Calculated properties

Hg3ZnS2Se2 (space group Cmm2) by r2SCAN => volume 26.0 Å³/atom
GaSCl (space group Amm2), +1.5% biaxial strain in (001), no Poisson relaxation by LDA (remark: doubtful: it relaxed to a cell whose proportions differ from the given one's by over 8%) => energy relative to the unstrained cell 2.243 meV/atom, mean in-plane stress, positive in tension 1.252 GPa
CsSnS3, (110)-oriented film, thickness ≈ 7 Å by TM => electron affinity 2.84 eV
Ag8MnGa7O16 (space group C2/m) by r2SCAN => bulk modulus 158 GPa
HfTa (space group Pm-3m), -2.25% biaxial strain in the (001) plane, other dimensions held by r2SCAN => density of states within about 0.2 eV of the Fermi level 1.707 states/eV per atom, mean Fermi velocity 4.560 10⁵ m/s, energy relative to the unstrained cell 18.17 meV/atom, mean in-plane stress, positive in tension -7.029 GPa
Ho2O2(CN2) (space group P-3m1) by r2SCAN => highest polar longitudinal frequency 2233 cm-1
LiY2OsO6 (space group P21/c) by r2SCAN shifted to the HSE06 gap => computed onset above band gap 0.22 eV, onset of direct absorption at 10 per μm 2.92 eV, direct absorption at 589 nm 0.00 per μm, efficiency of an ideal solar cell 0.5 μm thick by direct absorption 8.3 %
ScTiIr2 (space group P4/mmm) by r2SCAN => field gradient Vzz (Sc) 1.66 ×10²¹ V/m², field gradient's asymmetry (Sc) 0.00, quadrupole coupling size (Sc) 8.83 MHz, highest NQR line (Sc) 1.89 MHz, field gradient Vzz (Ti) -0.10 ×10²¹ V/m², field gradient's asymmetry (Ti) 0.00
anti-bixbyite magnesium arsenide, vacant As site (VAs), 8a site at (0, 0, 0) by r2SCAN with HSE06 band edges => zero phonon line (electron capture at charge +2) 1.49 eV, relaxation energy (electron capture at charge +2) 0.48 eV, mean phonon energy (electron capture at charge +2) 23 meV, lower bound on the Huang Rhys factor (electron capture at charge +2) 20.7, classical barrier to nonradiative capture (electron capture at charge +2) 0.54 eV, emission peak if radiative (electron capture at charge +2) 1.02 eV
Cu2MgSiSe2S2 (space group Fmm2), (1 1 3) facet, Cu-terminated, with S beneath, from the bulk band edges by HSE06 => surface ionization energy 5.86 eV
CsRbCdPb (space group P21/m) by r2SCAN => formation energy -0.27 eV/atom
Ag3Zn2Ga3 (space group P-1) by r2SCAN => reflectance (450 nm) 72 %, reflectance (550 nm) 74 %, reflectance (633 nm) 75 %, reflectance (650 nm) 76 %
Rb4H4Te2O10·10H2O (space group P-1), mobile holes (h⁺) by HSE06 + spin-orbit coupling (remark: The holes are so heavy that they may hop rather than move in bands, which the calculation assumes) => Seebeck coefficient at 600 K (doping 1e+18 per cm³) 793 μV/K, Seebeck coefficient at 600 K (doping 1e+19 per cm³) 595 μV/K, Seebeck coefficient at 600 K (doping 1e+20 per cm³) 396 μV/K, Seebeck coefficient at 600 K (doping 1e+21 per cm³) 195 μV/K
Sc8RuSn2 (space group Immm) by r2SCAN => states at Fermi level with spin-orbit coupling 0.73 per eV per atom
BeGeP2 (space group I-42d) by r2SCAN+rVV10 => shear modulus 71 GPa, Young's modulus 170 GPa
a-Ti33.33O66.67 (at.%), Mo dopant on a Ti site (MoTi), arithmetic mean over sites by HSE06 (remark: this method missed its lab check; a learned potential made the glass) => vertical level above valence band (charge +2 to +1) 3.78 eV, vertical level below conduction band (charge +2 to +1) 0.47 eV, vertical level above valence band (charge +1 to +2) 1.74 eV, vertical level below conduction band (charge +1 to +2) 2.50 eV, vertical level above valence band (charge 0 to +1) 2.25 eV, vertical level below conduction band (charge 0 to +1) 1.99 eV
Mg3MoO6 (space group R3) by r2SCAN => shear modulus (Hill average) 82.20 GPa, Young's modulus (Hill average) 209.8 GPa, elastic constant C11 287.1 GPa, elastic constant C12 114.4 GPa, elastic constant C13 84.84 GPa
LaYTl2Te3S (space group Pm) by PBEsol => bulk modulus 29 GPa
o-zirconium(IV) nitride, vanadium dopant on a Zr site, 4c site (0.07, 0.25, 0.12) by HSE06 => transition level above valence band (+1/0) 1.03 eV, transition level below conduction band (+1/0) 0.96 eV, transition level above valence band (0/-1) 1.45 eV, transition level below conduction band (0/-1) 0.53 eV
YbNi4P2 (space group P42/mnm) by r2SCAN => resistivity times mean free path along worst axis 15.0 ×10⁻¹⁶ Ω m²
MgZnSe2 (space group Cm), Mg and Zn on each other's sites, charge: 0 by r2SCAN+rVV10 => energy to exchange two nearby atoms 0.00 eV
CuAu-type In0.5Ga0.5As, Si-vacancy pair (SiIn–VAs), ordered alloy by r2SCAN => metastable transition level above valence band (+2/+1) 0.28 eV
BaAl2P2 (space group P21/c) by HSE06 + spin-orbit coupling => undoped conductivity over relaxation time (best conducting, 900 K) 0.0010 ×10¹⁸ per Ω m s, undoped conductivity over relaxation time (second, 900 K) 0.00079 ×10¹⁸ per Ω m s, undoped conductivity over relaxation time (third, 900 K) 0.00050 ×10¹⁸ per Ω m s
Ba4SrPd2 (space group Ima2) by r2SCAN => states at the Fermi level 0.67 per eV per atom
Sr2YbSbO6 (space group P21/c) by r2SCAN => formation energy -2.85 eV/atom
Ag7ZnAl4 (space group C2/m) by r2SCAN => elastic constant (C46) -13.3 GPa
CsBrO3 (cesium bromate) (space group R3m) by r2SCAN + spin-orbit coupling => valence spin splitting 4 meV, valence spin splitting coefficient α 0.08 eV Å, conduction spin splitting 7 meV, conduction spin splitting coefficient α 0.16 eV Å
HgCd3Te4 (space group P-4m2) by GW (G₀W₀@r2SCAN) => computed band gap 1.22 eV [expt.: Cd0.75Hg0.25Te (alloy, F-43m): optical gap 1.03 eV (film, electrodeposited, annealed at 300 C, optical absorption)]
MgGeSe3 (space group P21/m) by r2SCAN+rVV10 => mean Bader basin volume (Mg) 6.2 Å³, mean Bader basin volume (Ge) 16.2 Å³, mean Bader basin volume (Se) 35.7 Å³
zircon gadolinium vanadate by RPBE => formation energy -2.88 eV/atom
K3SbS4 (potassium thioantimonate) (space group I-43m) by r2SCAN+rVV10 and r2SCAN => hole Frohlich coupling 4.17, hole polaron binding 103 meV, hole polaron mass 5.0 m_e, mean longitudinal polar phonon 23 meV
ZrSnS3Se (space group Imm2), neutral S on the Se site (SSe), relative to the pure elements, supercell of 24 atoms by PET-MAD-S 1.6 (machine-learned potential) => formation energy -0.32 eV